First-principles data

- CuS (space group P4/nmm): r2SCAN net magnetic moment per formula unit 0.00 μB